[LAK] Cu₂NiSn in No. 225: unit cell volume (16 atoms) = 229.8 Å³, volume per atom = 14.36 Å³
[r2SCAN meta-GGA] stannous selenide in No. 216: unit cell volume = 304.0 Å³, number of atoms in the cell = 8, volume per atom = 38.00 Å³
[r2SCAN meta-GGA] Cu₂TiSTe₂ in No. 12: unit cell volume (Z = 4) = 526.1 Å³
[HSEsol] Hf₅Pb in No. 65: unit cell volume (Z = 2) = 264.4 Å³